First-principles data

According to r²SCAN, cubic Mo1 O4 Sn1 (P2₁3) has a magnetic moment of 0.00 μB/formula unit. At the HSE level, rhombohedral Ga1 S2 Y1 (R3̄m) shows a net magnetic moment of 0.00 μB per formula unit. According to HSE06+D3, rhombohedral Ge1 I2 La2 (R3̄m) has a net magnetic moment of 0.00 μB per formula unit. According to r²SCAN, tetragonal Au1 Fe1 Pd2 (P4/mmm) (remark: doubtful: it relaxed to a cell whose proportions differ from the given one's by over 8%) has a total spin moment per formula unit of 3.92 μB. According to r2SCAN+rVV10, cubic Co4 Ir1 Sc1 (F4̄3m) (remark: another spin order may be lower) has a magnetic moment per formula unit of 7.38 μB. At the GGA-PBE level, Sc2BiRuO6 (R3) (remark: another spin order may be lower) shows a total magnetic moment of 1.0 μB/formula unit. According to HSE06+D3, trigonal In2 S9 Sb4 (P3̄c1) has a magnetic moment per formula unit of 0.00 μB. At the r²SCAN level, hexagonal Ac3 Al1 Li1 S7 (P6₃) shows a M_tot per f.u. of 0.00 μB. According to r2SCANh, monoclinic Hf1 Li2 Se3 (C2/m) has a magnetic moment per formula unit of 0.00 μB. At the r2SCAN+rVV10 level, monoclinic Sb1 Te4 Ti1 (C2/m) shows a total magnetic moment of 0.00 μB/formula unit. According to r2SCAN+U, tetragonal Ba1 Fe1 La1 Mo1 O6 (P4̄2c) has a magnetic moment per formula unit of 0.00 μB. According to LDA, cubic MnTe₂ (manganese ditelluride) (Pa3̄) (remark: other calculations of this phase find no net moment) has a net magnetic moment of 1.07 μB/formula unit. According to r²SCAN, rhombohedral B1 Hg1 Sc1 (R3̄m) (remark: the magnetic order is undecided) has a M_tot per f.u. of 0.11 μB. At the r2SCAN+rVV10 level, rhombohedral Ga1 In1 S3 (R3m) shows a total spin moment per formula unit of 0.00 μB. At the r2SCAN+rVV10 level, orthorhombic Ag1 Np1 Pb2 S5 (Cmc2₁) shows a magnetic moment of 2.00 μB per formula unit. According to r²SCAN, cubic Fe1 In1 Rh2 (Fm3̄m) has a net moment per formula unit of 4.46 μB. At the r²SCAN level, K3LiMg2Mn2Zn7P8Te (Cm) shows a net moment per formula unit of 0.00 μB. According to r²SCAN, triclinic LiLaW₂O₈ (lithium lanthanum tungstate) (P1) has a total spin moment of 0.00 μB/formula unit. According to r2SCAN+U, monoclinic Co1 Cu1 F6 Li2 (P2₁/c) has a total spin moment per formula unit of 0.00 μB. According to GGA-PBEsol, Ti3Cr2C2N3 (I4mm) (remark: another spin order may be lower) has a total magnetic moment of 3.34 μB per formula unit. At the r²SCAN level, triclinic Ag2 O9 Si4 (P1) shows a total spin moment of 0.00 μB/formula unit. According to r²SCAN, orthorhombic Ge1 La1 Sr1 (Pnma) has a total magnetic moment of 1.0 μB per formula unit. According to r²SCAN, orthorhombic Co6 Rh1 Ru1 (Pmm2) (remark: another spin order may be lower) has a magnetic moment of 11.45 μB per formula unit. At the r²SCAN level, rhombohedral Li₂WO₄ (lithium tungstate) (R3̄) shows a total magnetic moment per formula unit of 0.00 μB.